Simulation summary

## Pd-Ag-Zn compound Pd14AgZn (space group Amm2, orthorhombic)
DFT-r2SCAN results
total spin moment per formula unit: 4.03 μB

## rubidium molybdenum bromide (Rb3MoBr6) (space group R-3c, rhombohedral)
r2SCAN+rVV10 results
total spin moment per formula unit: 0.00 μB

## sodium lithium fluoride (NaLiF2) (space group R-3m, rhombohedral)
DFT-r2SCAN results
total spin moment per formula unit: 0.00 μB

## Ca3GeSi2O9 (space group C2/c)
DFT-r2SCAN results
total spin moment per formula unit: 0.00 μB

## cesium rhodium oxide (Cs3RhO4) (space group I4/mmm, tetragonal)
DFT-PBEsol results
remark: another spin order may be lower
total spin moment per formula unit: 2.0 μB

## Nd4MgIr (space group F-43m)
DFT-r2SCAN results
remark: 4f moments left out
total spin moment per formula unit: 0.00 μB

## ZrSnS3 (space group Pnma)
DFT-PBEsol results
total spin moment per formula unit: 0.00 μB

## Y-Co-Ru-Zn compound Y2CoRuZn (space group Imm2, orthorhombic)
DFT-r2SCAN results
total spin moment per formula unit: 0.00 μB

## HgCd3P2I2 (space group P2_1, monoclinic)
DFT-r2SCAN results
total spin moment per formula unit: 0.00 μB

## Ta-Co-Ni compound Ta2Co9Ni (space group P4/mmm, tetragonal)
DFT-HSE06 results
remark: another spin order may be lower
total spin moment per formula unit: 11.23 μB

## Fe3GaSn2 (space group P6/mmm)
SCAN results
remark: not the ground state
total spin moment per formula unit: 6.38 μB

## zinc cobalt chromium oxide (ZnCo2Cr2O8) (space group P2_1, monoclinic)
PBE+U results
remark: another spin order may be lower
total spin moment per formula unit: 8.00 μB

## copper aluminum selenide (Cu3AlSe4) (space group I-42m, tetragonal)
r2SCAN+rVV10 results
total spin moment per formula unit: 0.00 μB

## Ga2Ge2O7 (space group P2_1/c, monoclinic)
DFT-r2SCAN results
total spin moment per formula unit: 0.00 μB

## zirconium tantalum nickel phosphide (ZrTaNi2P2) (space group Pmn2_1, orthorhombic)
DFT-r2SCAN results
total spin moment per formula unit: 0.00 μB

## ytterbium molybdenum nitride (Yb2MoN4) (space group P2_1/c, monoclinic)
DFT-r2SCAN results
total spin moment per formula unit: 0.00 μB